[MACE-MPA-0 (machine-learned potential)] TiV4AlC2 (space group P-6m2) (remark: without LO-TO splitting): highest optical phonon frequency at Γ = 594 1/cm
[r²SCAN] Hf₂Mo (space group Cmcm), uniaxial [010] strain of +1% (remark: without LO-TO splitting): highest optical phonon frequency at Γ = 190 1/cm
[MACE-MPA-0 (machine-learned potential)] CdLu3N (space group Pm-3m) (remark: without LO-TO splitting): highest optical phonon frequency at Γ = 324 1/cm
[PET-OMAD-S (machine-learned potential)] GaAlAsSb (space group P3m1) (remark: without LO-TO splitting): highest optical phonon frequency at Γ = 319 1/cm
[MACE-MPA-0 (machine-learned potential)] CaMgPH (space group R-3m), +2% biaxial strain in the (11-20) plane, other dimensions held (remark: without LO-TO splitting): highest optical phonon frequency at Γ = 1068 1/cm
[r2SCAN+rVV10] thorium triselenide (space group P2₁/m) (remark: without LO-TO splitting): highest optical phonon frequency at Γ = 288 1/cm
[PBEsol] B1 yttrium nitride, (001)-plane biaxial strain: +1% (remark: without LO-TO splitting): highest optical phonon frequency at Γ = 224 1/cm
[PET-MAD-S 1.6+D3(BJ) (machine-learned potential)] AsSeCl (space group P3m1), (0001)-plane biaxial strain: -1.5% (remark: without LO-TO splitting): highest optical phonon frequency at Γ = 286 1/cm